| crystal | space group | system | theory | result |
|---|---|---|---|---|
| ScPtSb(110)/CaF2(110) interface | - | - | r2SCAN+rVV10 | work of separation 0.78 J/m²; shortest distance across 2.00 Å; interface dipole 2.23 eV |
| Ba6Ni2SiO7 | P1, no. 1 | short dopant–dopant distance | hybrid DFT (HSE06) | shortest distance between the two Si atoms 2.161 Å |
| Nb2Ru | P-3m1, no. 164 | (10-10) slab, 3.9 Å thick | DFT (r2SCAN) | density of states within about 0.2 eV of the Fermi level 1.211 states/eV per atom |
| Ba6Sr5Ca | Immm, no. 71 | - | DFT (r2SCAN) | energy of formation -0.01 eV per atom |
| C4H8CuN4O8 | C2/c, no. 15 | - | r2SCAN+rVV10 shifted to the HSE06 gap | onset of direct absorption at 1 per μm 4.11 eV; calculated onset above band gap 0.02 eV; onset of direct absorption at 10 per μm 6.33 eV; direct absorption at 589 nm 0.00 per μm; efficiency of an ideal solar cell 0.5 μm thick by direct absorption 0.0 % |
| Cs2LaPuO6 | Fm-3m, no. 225 | - | DFT (r2SCAN) | net moment 0.00 μB per atom |
| RbCdIrCl6 | P312, no. 149 | - | r2SCAN+rVV10 | gap slope with pressure -4.3 meV/GPa; calculated gap slope with log volume 0.08 eV; calculated least direct gap slope with log volume -0.19 eV; hydrostatic bulk modulus 19.3 GPa |
| Cs2CdZnF6 | Fm-3m, no. 225 | - | DD-RSH-CAM | calculated band gap 9.39 eV |
| CaCdO2 | P4/mmm | - | DFT-PBEsol | volume 13.3 Å³ per atom |
| K3Tl2AgI6 | C2/m, no. 12 | - | r2SCAN+rVV10 | electrons per atom (filled shells, K 3p) 6.0; band centre from the valence band top (filled shells, K 3p) -13.00 eV; electrons per atom (filled shells, Tl 6s) 2.0; band centre from the valence band top (filled shells, Tl 6s) -3.72 eV; electrons per atom (filled shells, Tl 6p) 1.0; electrons per atom (filled shells, Ag 4d) 10 |
| TlCr5S8 | C2/m | - | DFT (r2SCAN) | largest spin moment within a sphere 2.73 μB |
| SrCu2GeSe4 | Ama2, no. 40 | - | DFT (r2SCAN) | bulk modulus 47 GPa |
| KMgNpCl6 | P-31c, no. 163 | - | r2SCAN+rVV10 | site moments (Np) 3.69 μB |
| Mg6Rh2Pd | P-3m1, no. 164 | - | DFT-PBEsol | density of states within about 0.2 eV of the Fermi level 0.288 states/eV per atom; shear modulus (Hill average) 39.90 GPa; Young's modulus (Hill average) 102.9 GPa; elastic constant C11 153.1 GPa; elastic constant C12 64.10 GPa; elastic constant C13 35.71 GPa |
| SrYGa | Pnma, no. 62 | - | DFT (r2SCAN) | mean Bader basin volume (Sr) 22.9 Å³; mean Bader basin volume (Y) 21.5 Å³; mean Bader basin volume (Ga) 47.5 Å³ |
| RbScC2O6 | R-3, no. 148 | - | DFT (r2SCAN) | mean electronic relative permittivity 2.761; long-wavelength refractive index (mean over directions) 1.662; birefringence (extraordinary less ordinary index) -0.246 |
| La2CuScS5 | Pnma, no. 62 | - | DFT (r2SCAN) | bulk over shear modulus 2.06; longitudinal sound speed 5.37 km/s; transverse sound speed 2.91 km/s; mean sound speed 3.25 km/s; Debye temperature 349 K; minimum lattice thermal conductivity 0.81 W/(m K) |
| α-gallium phosphate | P3121, no. 152 | nitrogen at the oxygen position, 6c (0.13, 0.73, 0.8) | r2SCAN with HSE06 band edges | zero phonon line (electron capture at charge 0) 3.37 eV; relaxation energy (electron capture at charge 0) 1.42 eV; mean phonon energy (electron capture at charge 0) 88 meV; classical barrier to nonradiative capture (electron capture at charge 0) 0.67 eV; emission peak if radiative (electron capture at charge 0) 1.95 eV; emission width at 300 K (electron capture at charge 0) 0.86 eV |
| Nb3GaC | Cmcm, no. 63 | - | DFT (r2SCAN) | energy of formation -0.58 eV per atom |
| NaCuTiSe3 | P21/m, no. 11 | - | DFT (r2SCAN) | field gradient Vzz (Na) 0.44 ×10²¹ V/m²; field gradient's asymmetry (Na) 0.09; quadrupole coupling size (Na) 1.11 MHz; highest NQR line (Na) 0.558 MHz; field gradient Vzz (Cu) 1.29 ×10²¹ V/m²; field gradient's asymmetry (Cu) 0.27 |
| W3Mo | P2/m, no. 10 | - | DFT (r2SCAN) | mean interband ε2 from 800 to 2500 nm 21 |
| Li2MnWO6 | R3, no. 146 | - | r2SCAN+U | electron mass (in the ab plane) 0.76 m_e; electron mass (along c) 0.64 m_e |
| NbMnRuGe | F-43m, no. 216 | - | DFT (r2SCAN) | elastic constant (C11) 403 GPa; elastic constant (C12) 169 GPa; elastic constant (C44) 107 GPa |
| TaNbMo2 | Fm-3m, no. 225 | - | DFT (r2SCAN) | states at the Fermi level per eV per atom of its element (Ta 5d) 0.34; states at the Fermi level per eV per atom of its element (Nb 4d) 0.35; states at the Fermi level per eV per atom of its element (Mo 4d) 0.51 |